Computed values

compound & symmetry & theory & electron drift velocity at 100 kV/cm [10⁷ cm/s] \\
\hline
LiBeAs & P4/nmm & ensemble Monte Carlo (on r2SCAN's valleys corrected by HSE06) & 1.50 \\